In3MgY5 in P63/mcm
functional: r2SCAN
remark: the magnetic order is undecided
magnetic moment per formula unit: 1.06 μB

Bi4Gd3Ni3 in I-43d
functional: PBE
magnetic moment per formula unit: 7.01 μB

MnP3Y2 in P63/mmc
functional: PBE
magnetic moment per formula unit: 0.00 μB

LiBa2AgBi2 in P-6m2
functional: HSE06
magnetic moment per formula unit: 0.00 μB

Ga8Bi7Sb in F-43m
functional: r²SCAN+rVV10
magnetic moment per formula unit: 0.00 μB

GeS3Si in P21/c
functional: r2SCAN
magnetic moment per formula unit: 0.00 μB

CuFeIrS4 in Imma
functional: r2SCAN
magnetic moment per formula unit: 0.00 μB

CrCuO4Ti in P2/m
functional: r²SCAN+U
magnetic moment per formula unit: 0.00 μB

CuGaZr in P63/mmc
functional: r2SCAN
magnetic moment per formula unit: 0.00 μB

Be16CaSe32Zn15 in I-4
functional: B3LYP
magnetic moment per formula unit: 0.00 μB

1T-tin(IV) selenide in P-3m1
functional: HSE06+D3
magnetic moment per formula unit: 0.00 μB

Ba7BiO36Ti20 in P1
functional: r²SCAN+U
remark: the magnetic order is undecided
magnetic moment per formula unit: 1.00 μB

Co3Fe4Ni in Im-3m
functional: r2SCAN
magnetic moment per formula unit: 18.31 μB

CoMnRuSn in Pmmm
functional: SCAN+rVV10
remark: another spin order may be lower
magnetic moment per formula unit: 4.65 μB

As7Cs6RbS15Si in P1
functional: r²SCAN+rVV10
magnetic moment per formula unit: 0.00 μB

β-K2SO4-type cesium selenate
functional: r²SCAN+rVV10
magnetic moment per formula unit: 0.00 μB

1T-VCl2 in P-3m1
functional: PBE+D3(BJ)
remark: not the ground state
magnetic moment per formula unit: 3.00 μB

zinc(II) oxide (ZnO) in P63/m
functional: HSE06
magnetic moment per formula unit: 0.00 μB

Au5Fe in P-62m
functional: r2SCAN
magnetic moment per formula unit: 3.33 μB

AsCuSe in Pnma
functional: r²SCAN+rVV10
magnetic moment per formula unit: 0.00 μB

AcAs2Pt2 in Pnma
functional: r2SCAN
magnetic moment per formula unit: 0.00 μB

Se7Sn5 in C2/m
functional: HSE06
magnetic moment per formula unit: 0.00 μB

AgAl2Co in P4/mmm
functional: LDA
magnetic moment per formula unit: 0.47 μB

BrCl4CuTe in C2
functional: r²SCAN+U+rVV10
magnetic moment per formula unit: 0.00 μB